Computed values

We ran r2SCAN meta-GGA on lanthanum indium nitride (La4InN) (Cmcm, #63) and found that its mean Bader basin volume (La) is 29.1 Å³, its mean Bader basin volume (In) is 43.3 Å³ and its mean Bader basin volume (N) is 14.7 Å³. We ran HSE06+D3(BJ) on an antimony-on-tellurium substitution in I2Sr2Te (P-3m1, #164) (1 out of 7) and found that its computed widest gap near the Fermi level is 2.185 eV, its computed gap between filled and empty levels is 0.650 eV, its net spin moment of the cell is 1 μB and its largest spin moment on one atom is 0.447 μB. We ran r2SCAN meta-GGA on intermetallic PuPdGa (P6_3/mmc, #194) and found that its electrons per atom (filled shells, Ga 4s) is 1.1, its band centre from the Fermi level (filled shells, Ga 4s) is -6.37 eV, its electrons per atom (filled shells, Ga 4p) is 1.8 and its band centre from the Fermi level (filled shells, Ga 4p) is -2.40 eV. When Cs2AgRhCl6 (Fm-3m) is calculated with r2SCAN meta-GGA, the volume is 26.4 Å³ per atom. We ran r2SCAN shifted to the HSE06 gap on DyO8RbSe2 (P-3, #147) and found that its refractive index at long wavelengths is 1.62, its electronic permittivity is 2.62, its refractive index at 589 nm is 1.64, its birefringence at long wavelengths is 0.025, its birefringence at 589 nm is 0.026 and its Abbe number is 55. We ran r2SCAN meta-GGA on NbCrCo (Imma) and found that its plasma frequency is 3.38 eV, its rms Fermi velocity is 2.44 ×10⁵ m/s, its resistivity times mean free path is 11.3 ×10⁻¹⁶ Ω m², its lowest plasma frequency is 3.15 eV, its highest plasma frequency is 3.50 eV and its resistivity times mean free path along best axis is 10.6 ×10⁻¹⁶ Ω m². We ran r2SCAN meta-GGA on intermetallic Cr3Rh2Ir3 (Immm, #71) and found that its magnetisation is 0.24 T and its spin polarisation at Fermi level is 17 %. When CuAgHgSnS4 (I-4) (+2.25% biaxial strain in the (001) plane, other dimensions held) is calculated with r2SCAN meta-GGA, the energy relative to the unstrained cell is 9.438 meV/atom and the mean in-plane stress, positive in tension is 2.787 GPa. When amorphous Ge31Te69 is calculated with r2SCAN+rVV10 (remark: a learned potential made the glass; this method failed its lab check; its conductivities tend to be low), the Allen-Feldman thermal conductivity (100 K) is 0.119 W/(m K), the Allen-Feldman thermal conductivity (150 K) is 0.123 W/(m K), the Allen-Feldman thermal conductivity (200 K) is 0.125 W/(m K), the Allen-Feldman thermal conductivity (250 K) is 0.126 W/(m K), the Allen-Feldman thermal conductivity (400 K) is 0.127 W/(m K) and the Allen-Feldman thermal conductivity (500 K) is 0.127 W/(m K). We ran r2SCAN meta-GGA on CaAuZn2Si (I4mm) and found that its states at the Fermi level per eV per atom of its element (Ca 3d) is 0.32, its states at the Fermi level per eV per atom of its element (Au 5d) is 0.060, its states at the Fermi level per eV per atom of its element (Zn 3d) is 0.008 and its states at the Fermi level per eV per atom of its element (Si 3p) is 0.30. We ran r2SCAN+rVV10 on orthorhombic Bi2GeO5 (100) on top of kesterite-type Cu2ZnSnS4 (100) and found that its shortest distance across is 1.94 Å. When intermetallic Cu3AuZn4 (P4/mmm, #123) (cell parameters taken from Pt3AuZn4) is calculated with LDA+SOC, the computed band gap is 0.00 eV.